{"formula": "rhombohedral Sr3Pt8Ag", "sg": "R3m", "xc": "DFT (r2SCAN)", "energy above hull (E_hull) [meV atom⁻¹]": 0.0, "cohesive energy Ec [eV/atom]": 5.24, "electronic DOS g(EF) [per eV per atom]": 0.58, "unrenormalised electronic heat capacity coefficient [mJ/(mol K²)]": 16.6, "theoretical density [g/cc]": 13.93, "formation energy per atom including spin-orbit coupling [eV/atom]": -0.728}
{"formula": "monoclinic Ba8PdPt2Au", "sg": "P2/m", "xc": "DFT (r2SCAN)", "energy above hull (E_hull) [meV atom⁻¹]": 0.0, "cohesive energy Ec [eV/atom]": 3.55, "electronic DOS g(EF) [per eV per atom]": 0.44, "unrenormalised electronic heat capacity coefficient [mJ/(mol K²)]": 12.6, "theoretical density [g/cc]": 5.47, "formation energy per atom including spin-orbit coupling [eV/atom]": -0.595}